Computed values

At the r2SCAN level, amorphous Ni55Zr26N10W9 (remark: a learned potential made the glass) shows a harmonic heat capacity (100 K) of 0.193 J/(g K), a harmonic heat capacity (150 K) of 0.250 J/(g K), a harmonic heat capacity (200 K) of 0.280 J/(g K), a harmonic heat capacity (250 K) of 0.297 J/(g K), a harmonic heat capacity (300 K) of 0.308 J/(g K) and a harmonic heat capacity (400 K) of 0.320 J/(g K). According to TASK, Cd4STe3 in P-43m (in the Hg4STe3 lattice) has a mean electron effective mass of 0.15 electron masses.